formula; symmetry; system; functional; remark; result
Au₄Cd₃GaMg₄; P4̄3m, #215; -; r2SCAN+rVV10; doubtful; density of states N(E) averaged over approximately E_F ± 0.4 eV 0.422 states/eV per atom
MnNa₂O₄Rb; I4̄, #82; -; DFT-r2SCAN; -; E_form -1.79 eV per atom
GeIn₃O₆; Cmc2₁, #36; -; LAK; -; density of states N(E) averaged over approximately E_F ± 0.4 eV 0.106 states/eV per atom
As₂K₂Pd; Cmcm, #63; negative charge carriers (e⁻); HSE06+SOC; -; "(PF/τ)_max (300 K) 32 ×10¹⁰ W/(m K² s); (PF/τ)_max (600 K) 61 ×10¹⁰ W/(m K² s); (PF/τ)_max (900 K) 86 ×10¹⁰ W/(m K² s)"
Ba₂BrInO₃; P4/nmm, #129; +2% biaxial strain in the (001) plane, other dimensions held; DFT-r2SCAN; -; "minimum optical phonon frequency ω_min at the Γ point (imaginary modes negative) 36.06 cm-1; average ε_∞ 3.952; static refractive index n(0) averaged over directions 1.988"
CuCl(110) (F4̄3m)/Si₃Ge(112) (P4̄m2) [diamond structure (110)] interface; -; -; r2SCAN+rVV10; -; "ideal work of separation 1.29 J/m^2; minimum distance across the interface 2.20 angstrom"
F₆Fr₂Ni; Fm3̄m, #225; +1.5% biaxial strain in the (001) plane, other dimensions held; DFT-PBEsol; -; calculated min. direct gap 1.731 eV
Ni₃Te₄V; P4̄3m, #215; -; DFT-r2SCAN; -; "rigidity modulus 22 GPa; E 56 GPa"
Bi₂FLaO₄; P4/mmm, #123; -; DFT-r2SCAN; -; calculated E_g^dir (with SOC) 1.67 eV
Cl₆KRuZn; P312, #149; -; r2SCAN+rVV10; -; volume per atom 25.6 A^3/atom
Fd-3m LaNi2(110) on F-43m InAs(110); -; -; r2SCAN+rVV10; -; "minimum interfacial distance 2.26 angstrom; interfacial dipole shift -2.08 eV"
Sr2Pt3CuZn4; P-4m2; -; DFT-r2SCAN; -; "zz component of the Sr electric-field-gradient tensor in its principal axis system 1.88 ×10²¹ V/m²; asymmetry parameter of the electric field gradient at Sr 0.99; modulus of the strontium nuclear quadrupole coupling e²Qq/h 13.9 MHz; highest-frequency Sr NQR line 2.12 MHz; zz component of the Cu electric-field-gradient tensor in its principal axis system 4.85 ×10²¹ V/m²; asymmetry parameter of the electric field gradient at Cu 0.00"
wurtzite AlN; P6₃mc, #186; erbium-on-aluminum substitution; r2SCAN with HSE06 band edges; -; "number of unpaired non-4f electrons (q = +1) 1; number of unpaired non-4f electrons (q = 0) 0.00"
AlCu₃Zn₄; C2/m, #12; -; DFT-r2SCAN; -; "free-carrier plasma frequency 7.72 eV; root mean square (RMS) electron velocity on the Fermi surface 12.5 ×10⁵ m/s; figure of merit ρ_0λ 10.7 ×10⁻¹⁶ Ω m²; smallest intraband plasma frequency 7.55 eV; ħω_p (max) 7.97 eV; ρλ product along the best axis 10.4 ×10⁻¹⁶ Ω m²"
B₁₂LaSn; Fm3̄m, #225; -; DFT-r2SCAN; -; "nearest-neighbour spacing d(B–B) 1.68 angstrom; shortest La–B bond length 3.07 angstrom; shortest Sn–B bond length 3.07 angstrom"
Ir(111) on C(111) (diamond structure); -; -; r2SCAN+rVV10 with HSE06 band edges; -; electron injection barrier 4.03 eV